Computed values

Compound, Symmetry, Theory, Fraction of incident solar radiation absorbed by a flat surface [%], Negative of the ratio of the real to the imaginary part of the permittivity at 300 nm, Reflectance at 300 nm [%], Daylight transmittance at a film thickness of 10 nm [%]
MgGa2, No. 141, r2SCAN, 12, 3.35, 86, 12